Computed values

* Sn2SSe3 (P3m1, #156): LDA unit cell volume 139.7 Å³, number of formula units Z 1, volume per atom 23.28 Å³
* intermetallic Ag5Cu (P-3m1, #164): EAM (force field) cell volume V 98.46 Å³, number of atoms in the cell 6
* CaEr2O4 (Pnma): r2SCAN unit cell volume 375.5 Å³, number of atoms in the cell 28, volume per atom 13.41 Å³
* GdPd2In (Fm-3m): PET-OMat-S (machine-learned potential) conventional cell volume (16 atoms) 321.7 Å³, volume per atom 20.11 Å³
* In4AsSb3 (Pmm2, #25): PET-OMat-S (machine-learned potential) unit cell volume 277.8 Å³, number of formula units Z 1
* intermetallic SrCa3 (Pm-3m, #221): LDA volume of the unit cell (4 atoms) 158.9 Å³, volume per atom 39.73 Å³
* intermetallic TiCuAl (Imma, #74): r2SCAN unit cell volume 173.6 Å³, number of formula units Z 4
* AlMn (Pm-3m): LDA cell volume (Z = 1) 23.90 Å³